ordered GaSb0.5P0.5 in I-42d, evaluated at temperature T = 600 K
functional: r2SCAN
phononic part of the thermal conductivity: 12 W m⁻¹ K⁻¹
isotope-pure lattice thermal conductivity (LTC): 12 W m⁻¹ K⁻¹
lattice thermal conductivity at a crystallite size of 100 nm: 5.3 W m⁻¹ K⁻¹
lattice thermal diffusivity αL: 7.1 mm²/s
volumetric heat capacity at constant volume: 1.68 MJ/(m³ K)
heat-capacity-weighted anharmonic phonon linewidth as a percentage of frequency: 1.2

4H-SiC, As–C complex (As_Si–C_i)
functional: r2SCAN
binding energy ((As_Si–C_i)^{+3} from As_Si^{+1} + C_i^{+2}, isolated defects minus complex): -1.43 eV
binding energy ((As_Si–C_i)^{+2} from As_Si^{+1} + C_i^{+1}, isolated defects minus complex): -0.69 eV
binding energy ((As_Si–C_i)^{+1} from As_Si^{+1} + C_i^{0}, isolated defects minus complex): -0.05 eV
binding energy ((As_Si–C_i)^{0} from As_Si^{+1} + C_i^{-1}, isolated defects minus complex): 0.67 eV
binding energy ((As_Si–C_i)^{-1} from As_Si^{+1} + C_i^{-2}, isolated defects minus complex): 1.28 eV

Mn2B2Ge in Cmmm
functional: LDA
density of electronic states g(E) within roughly 0.2 eV on either side of the Fermi level: 0.781 states/eV per atom
spin polarisation near the Fermi level: 18.92 %
maximum local spin moment: 0.456 μB

ordered Mg0.25Cd0.75Se in P-43m, Li substituting for Mg, in the growth regime where the defect forms most readily
functional: r2SCAN+rVV10 with HSE06 band edges
remark: further charges may be stable
ΔHf (EF = E_VBM + Eg/2): 0.40 eV

Ba3MnS5 in I4/mcm
functional: r2SCAN+rVV10
max. atomic-sphere spin moment ms: 2.69 μB

crystalline HfNb on amorphous HfO2 with 4.5 O/nm² between them
functional: r2SCAN with HSE06 band edges
remark: a learned potential made the glass; doubtful
Schottky barrier height for holes: 4.388 eV

CuNi2Ti3(PO4)6 in P1
functional: r2SCAN+U
bulk-to-shear modulus ratio: 2.68
longitudinal wave speed cL: 7.77 km/s
vt: 3.88 km/s
average sound velocity: 4.35 km/s
Debye temp.: 567 K
lower limit of lattice thermal conductivity: 1.7 W m⁻¹ K⁻¹

YRh2 in Fd-3m
functional: r2SCAN
Im ε_inter at ħω = 3 eV: 15
Im ε_inter at ħω = 5 eV: 8.2

SrCaSb in I4/mmm
functional: r2SCAN
slope of Eg(T) at 300 K from lattice expansion alone: 0.13 meV/K
lattice expansion contribution to the zero-point renormalization of the band gap: 9 meV
implicit (lattice dilation) shift of Eg at 300 K from its static-lattice value: 41 meV

Zr3Pd4Ga4 in Immm
functional: r2SCAN
unscreened plasma energy of the conduction electrons: 4.08 eV
minimum unscreened plasma energy over polarizations: 1.98 eV
lowest bulk plasmon energy: 13.28 eV
plasmonic figure of merit −ε′/ε″ at 633 nm: 0.13
solar absorptance at zero transmittance: 40 %
fraction of daylight transmitted by a 10-nm-thick film: 24 %

AuGaS2 in R-3m
functional: r2SCAN
energy above the convex hull: 55 meV/atom
cohesive energy per atom: 3.54 eV atom⁻¹
crystallographic density Dx: 6.81 g/cm^3
E_form (SOC): -0.485 eV atom⁻¹

Sr2AlSbSe5 in Cmc2_1
functional: r2SCAN+rVV10
electron occupation of the 3p subshell per aluminum atom: 1.7
electron occupation of the 5s subshell per antimony atom: 1.9
antimony 5s band centre (filled states only, valence band top at zero): -8.12 eV
electron occupation of the 5p subshell per antimony atom: 2.4
electron occupation of the 4p subshell per selenium atom: 4.9
selenium 4p band centre (filled states only, valence band top at zero): -2.39 eV

CaGaN in P4/nmm
functional: r2SCAN with spin–orbit coupling
remark: The undoped crystal's own electrons and holes change the coefficient by 10 μV/K or more up to 10²¹ per cm³ at 300 K, up to 10²¹ at 600 K and up to 10²¹ at 900 K, and the second set's often at heavier doping and lower temperature too. Those values, of which some even have their sign reversed, hang on the overlap, and on giving electrons and holes the same relaxation time. r2SCAN can close a real gap. HSE06 gives these bands no gap
intrinsic σ/τ at 300 K: 360 ×10¹⁸ per Ω m s
intrinsic σ/τ at 600 K: 360 ×10¹⁸ per Ω m s
intrinsic σ/τ at 900 K: 360 ×10¹⁸ per Ω m s

alpha-Mg3Bi2
functional: r2SCAN+rVV10 with HSE06 band edges
p-type Fermi-level pinning energy relative to the valence band maximum: -0.45 eV
depth of the n-type pinning level below EC: -0.36 eV

GaPuF6 in Fm-3m
functional: r2SCAN+U
mean atoms-in-molecules (AIM) charge on Ga: 2.24 e
mean atoms-in-molecules (AIM) charge on Pu: 2.39 e
mean atoms-in-molecules (AIM) charge on F: -0.77 e

R-3m PtCoO2(01-12) on an I-42m Cu2CdSnTe4(101) substrate
functional: r2SCAN+rVV10
shortest interfacial contact distance: 2.19 angstrom
interface dipole potential: 0.211 eV

γ-Zr(H2PO4)(PO4)·2H2O
functional: r2SCAN+rVV10 and r2SCAN
stiffness matrix element C46: 2.9 GPa

RbGeB3O7 in Pna2_1
functional: HSE06
computed band gap: 6.7 eV

TiGaAl2 in I4/mmm
functional: r2SCAN with the coupling to phonons
Sommerfeld coefficient γ (r2SCAN, SOC-corrected where applicable): 4.03 mJ/(mol K²)

FeCo3Al2 in P4/mmm
functional: r2SCAN
unscreened plasma energy of the conduction electrons: 4.35 eV
lowest bulk plasmon energy: 18.13 eV
solar absorptance at zero transmittance: 46 %
fraction of daylight transmitted by a 10-nm-thick film: 21 %
energy width ΔE of the hyperbolic window: 0.00 eV
mean imaginary dielectric constant ε₂ due to interband transitions at wavelengths of 800 to 2500 nm: 22

ordered InSe0.5S0.5 in Cm
functional: r2SCAN+D3(BJ)
remark: doubtful: two programs disagree under rev-vdW-DF2
lattice parameter c: 4.643 angstrom

VNiZn2 in P4/mmm
functional: r2SCAN
electric field gradient (EFG) Vzz at vanadium nuclei: 0.51 ×10²¹ V/m²
EFG asymmetry parameter η at the V site: 0.00
magnitude of the V quadrupole coupling constant: 0.645 MHz
highest ν_NQR(V): 0.138 MHz
electric field gradient (EFG) Vzz at nickel nuclei: 2.26 ×10²¹ V/m²
EFG asymmetry parameter η at the Ni site: 0.00

Ba2GeSb4S10 in P4_2/mbc, S-site vacancy, 16i position, fractional coordinates 0.02, 0.32, 0.13
functional: r2SCAN+rVV10 with HSE06 band edges
remark: further charges may be stable
(0/+2) charge transition level above the VBM: 0.61 eV
(0/+2) charge transition level below the CBM: 1.25 eV

AgRhF6 in P-1, (111) surface, ending in 0.5 F (out of AgRhF2) over half a plane of F, half a plane of AgRhF2, half a plane of F, 2 F, AgRhF1.5 (out of AgRhF2) and 2 F, from the bulk band edges
functional: r2SCAN
surface ionization potential (IP): 8.0 eV